Compound	Symmetry	System	Theory	Remark	Formation energy ΔEf with the Fermi level at the center of the bandgap [eV]
CuGa2AsSe2	I-4m2	Ga_Cu, Δμ at the growth limit of lowest defect ΔHf	r2SCAN with HSE06 band edges	-	0.78
chalcopyrite MgSnSb2	-	Nb_Sn, Δμ at the growth limit of lowest defect ΔHf	r2SCAN+rVV10 with HSE06 band edges	-	2.41
6H-silicon carbide	P63mc	Si_i, Δμ at the growth limit of lowest defect ΔHf	r2SCAN with HSE06 band edges	further charges may be stable	7.79
Sr2CaP2	Ibam	Va_P, Δμ at the growth limit of lowest defect ΔHf	r2SCAN+rVV10 with HSE06 band edges	-	0.86
Rb2AgNbS4	Fddd	Fe_Nb, Δμ at the growth limit of lowest defect ΔHf	r2SCAN+rVV10 with HSE06 band edges	-	1.11
beta-Ca3Al2N4	-	Tb_Ca, Wyckoff 4e, fractional coordinates (0, 0.1, 0.25), defect formation energy minimized over allowed chemical potentials	r2SCAN with HSE06 band edges	further charges may be stable	0.47
stannite Ag2CdSnS4	-	Al_Sn, Δμ at the growth limit of lowest defect ΔHf	r2SCAN+rVV10 with HSE06 band edges	-	0.43
Li2ZnSnSe4	Pc	Sb_Sn, Δμ at the growth limit of lowest defect ΔHf	r2SCAN with HSE06 band edges	-	0.57
Ag3PS4	Pmn21	interstitial Li, in the growth that favours it most	r2SCAN with HSE06 band edges	further charges may be stable	1.01
CrVO4-type indium(III) phosphate	Cmcm	O_i, Δμ at the growth limit of lowest defect ΔHf	r2SCAN with HSE06 band edges	further charges may be stable	3.56
BaSrCu2Se2F2	P4mm	Tm_Sr, Δμ at the growth limit of lowest defect ΔHf	r2SCAN with HSE06 band edges	-	1.98
Er2HfS5	Pnma	Pr_Er, Δμ at the growth limit of lowest defect ΔHf	r2SCAN with HSE06 band edges	-	0.04
AgCu2PS4	I-42m	Zn_Cu, Δμ at the growth limit of lowest defect ΔHf	r2SCAN with HSE06 band edges	further charges may be stable	1.04
Bi4In2S9	P-3c1	Va_S, 6f position, fractional coordinates 0.28, 0, 0.25, optimal growth conditions for forming this defect	r2SCAN+rVV10 with HSE06 band edges	further charges may be stable	0.42
PdSeO4	C2/c	N on O's site, site 8f at 0.02 0.23 0.08, in equilibrium with the phases into which the crystal would decompose	r2SCAN with HSE06 band edges	-	3.64
NbSeCl3	P2/c	Va_Cl, 4g position, fractional coordinates 0.36, 0.29, 0.07, growth environment where the defect forms most readily	r2SCAN+rVV10 with HSE06 band edges	-	1.54
Hg4BeSe5	I-4	Be_i, Δμ at the growth limit of lowest defect ΔHf	r2SCAN+rVV10 with HSE06 band edges	further charges may be stable	0.80
Ba3Dy4O9	R32	Va_O, defect on 9d at 0.56, 0, 0, under the growth conditions where it forms most easily	r2SCAN with HSE06 band edges	further charges may be stable; The perfect crystal gains by a distortion that a defect or a carrier set off in another calculation, so it is probably unstable at 0 K, and these numbers are for the undistorted form	-1.09
CaZr2TeO8	Cmmm	Te_Zr, Δμ at the growth limit of lowest defect ΔHf	r2SCAN with HSE06 band edges	further charges may be stable	0.37
rhombohedral aluminium carbide	-	N_C, Wyckoff 6c, x = 0, y = 0, z = 0.22, in the chemical potential limit that most favors the defect	r2SCAN with HSE06 band edges	further charges may be stable	-0.06
Ca2HfZrO6	P21/c	Al_Zr, Δμ at the growth limit of lowest defect ΔHf	r2SCAN with HSE06 band edges	-	0.27
YAgSe2	P212121	F_Se, Wyckoff position 4a at (0.23, 0.99, 0.53), chemical potentials most favourable to the defect	r2SCAN with HSE06 band edges	-	1.69
Zn3BeSe4	P-43m	Va_Be, Δμ at the growth limit of lowest defect ΔHf	r2SCAN with HSE06 band edges	-	0.44
Mg4ZnO5	C2/m	Va_Mg, 4i site, fractional coordinates 0.2, 0, 0.8, growth regime where this defect forms most readily	r2SCAN with HSE06 band edges	-	0.87